DFT results

Within PBEsol+DMFT, TiVMo2N4 (P2/m, monoclinic) is found to have a Sommerfeld coefficient of 9.920 mJ/(mol K²).

MgRhSi2 (P21/m) was studied in PBEsol+DMFT, where its Sommerfeld coefficient equals 3.192 mJ/(mol K²).

Within r2SCAN, CrRhZnGa (F-43m, cubic) is found to have an E_hull of 35 meV atom⁻¹, a cohesive energy Ec of 3.69 eV atom⁻¹, a DOS(EF) of 0.31 per eV per atom, an unrenormalised electronic heat capacity coefficient of 2.92 mJ/(mol K²) and a crystal density of 8.79 g/cm³.

Ho3Pd2Ga9 (Immm, orthorhombic) was studied in r2SCAN, where its E_hull equals 0.0 meV atom⁻¹, its DOS(EF) equals 0.17 per eV per atom, its unrenormalised electronic heat capacity coefficient equals 5.6 mJ/(mol K²) and its crystal density equals 8.94 g/cm³.

Within r2SCAN+rVV10, ThPaPu2As4 (P2/m, monoclinic) is found to have an E_hull of 10 meV atom⁻¹, a cohesive energy Ec of 5.53 eV atom⁻¹, a DOS(EF) of 1.01 per eV per atom, an unrenormalised electronic heat capacity coefficient of 19.04 mJ/(mol K²), a crystal density of 10.21 g/cm³ and an E_form (SOC) of -1.432 eV atom⁻¹.

Pt2SeS3 (C2/m, monoclinic) was studied in r2SCAN+rVV10, where its phonon entropy at 50 K equals 14.4 J/(mol K), its phonon entropy at 100 K equals 46.2 J/(mol K), its phonon entropy at 200 K equals 112.2 J/(mol K), its phonon entropy at 298 K equals 162.6 J/(mol K), its phonon entropy at 600 K equals 260.4 J/(mol K) and its phonon entropy at 1000 K equals 336.0 J/(mol K).

Within r2SCAN, Zr2Ni3AgAl2 (P3m1, trigonal) is found to have an E_hull of 72 meV atom⁻¹, a cohesive energy Ec of 4.93 eV atom⁻¹, a DOS(EF) of 0.32 per eV per atom, an unrenormalised electronic heat capacity coefficient of 6.08 mJ/(mol K²) and a crystal density of 6.98 g/cm³.

ScTi2TaC4 (I4/mmm, tetragonal) was studied in r2SCAN, where its E_hull equals 41 meV atom⁻¹, its cohesive energy Ec equals 7.34 eV atom⁻¹, its DOS(EF) equals 0.13 per eV per atom, its unrenormalised electronic heat capacity coefficient equals 2.40 mJ/(mol K²), its crystal density equals 7.04 g/cm³ and its E_form (SOC) equals -0.863 eV atom⁻¹.